Computed values

Compound; Space group; System; Method; Bulk modulus B [GPa]; experimental value
Na2LiY3S6; C2/m, no. 12; -; PET-OMAD-S (machine-learned potential); 47; -
Li4MgP2; R3m; -; DFT (r2SCAN); 49; -
Li2SnMoO6; R-3, no. 148; -; PBEsol+U; 135; -
Ti7C4O6; R-3m, no. 166; -; r2SCAN+rVV10; 103; -
IrCuAl4; I422, no. 97; -; PET-OMAD-S (machine-learned potential); 125; -
rock-salt TaC; -; at 5 GPa; DFT-LDA; 380; TaC (Fm-3m) at ambient pressure: bulk modulus 330 GPa
Al4P3N; P-43m, no. 215; -; DFT (PBEsol); 104; -
Al2PSb; P-4m2; -; PET-OMAD-S (machine-learned potential); 65; -